DFT results

When magnesium indium telluride (space group I4̄) (at T = 300 K) is calculated with r²SCAN+rVV10, the a-axis lattice thermal conductivity of a single 100 nm grain is 1.6 W m-1 K-1, the lattice thermal conductivity along the b axis within a single 100 nm grain is 1.6 W m-1 K-1 and the lattice thermal conductivity κL of an individual 100 nm crystallite along the c axis is 1.9 W m-1 K-1.
When n-type carriers in CaAg₂F₈ (space group I422) is calculated with r²SCAN + spin-orbit coupling, the thermopower at 900 K for a doping level of 1e+18 cm⁻³ is -830 μV K⁻¹, the thermopower at 900 K for a doping level of 1e+19 cm⁻³ is -633 μV K⁻¹, the thermopower at 900 K for a doping level of 1e+20 cm⁻³ is -435 μV K⁻¹ and the thermopower at 900 K for a doping level of 1e+21 cm⁻³ is -237 μV K⁻¹.
When amorphous Ti69Al19Zr12 is calculated with DFT (r2SCAN) (remark: a learned potential made the glass), the volumetric mass density is 4.605 g/cc, the average CN is 12.1, the average bond length d_avg is 2.918 angstrom and the E_form is -0.0516 eV/atom.
We ran DFT (r2SCAN) on HfNbMn₂ (space group P4/mmm) and found that its mean interband ε″ (800–2500 nm) is 34.